La (Im-3m) by DFT-PBE -> unit cell volume 75.91 Å³, number of atoms in the cell 2
Ti7MoN8 (Cmmm, #65) by DFT (r2SCAN) -> unit cell volume 305.6 Å³, number of atoms in the cell 32
perite (PbBiO2Cl) by SCAN -> unit cell volume (Z = 4) 390.2 Å³
Pd7BiTe2 (I4/mmm, #139) by DFT (r2SCAN) -> unit cell volume 379.1 Å³, number of atoms in the cell 20
SbTeSe (C2/m, #12) by r²SCAN+rVV10 -> unit cell volume 365.9 Å³, number of atoms in the cell 12
Cs2K2Ag2SbBi (Pm) by PET-MAD-S 1.6 (machine-learned potential) -> unit cell volume 315.2 Å³, number of atoms in the cell 8
Ta8HgSe (P4mm, #99) by r²SCAN+rVV10 -> unit cell volume 186.9 Å³, number of formula units Z 1, volume per atom 18.69 Å³
InGaP2 (P3m1, #156) by DFT-PBEsol -> unit cell volume 362.0 Å³, number of formula units Z 4, volume per atom 22.62 Å³
cubic SrF2 by DFT-PBEsol -> unit cell volume (Z = 4) 190.8 Å³
NaHf4N5 (Immm, #71) by DFT (r2SCAN) -> unit cell volume 234.0 Å³, number of atoms in the cell 20
LaTaO4 (P21/m, #11) by hybrid DFT (HSE06) -> unit cell volume 168.7 Å³, number of atoms in the cell 12
BaBePb3 (Pm-3m, #221) by DFT (r2SCAN) -> unit cell volume (Z = 1) 148.4 Å³